DFT results

compound  symmetry  functional  unit-cell volume [Å³]  number of formula units Z
tetragonal PdPt4Ni3  I4/mmm  DFT-PBEsol  213.7  2